Simulation summary

Crystal	Space group	Method	Result
tetragonal MgRu2B2	P4/mbm	DFT-r2SCAN	mean Bader basin volume V_Bader of Mg 4.6 Å3; mean Bader basin volume V_Bader of Ru 15.9 Å3; mean Bader basin volume V_Bader of B 8.3 Å3
LiNi2P3O10	P21/m	DFT-HSE06	calculated bandgap energy 5.65 eV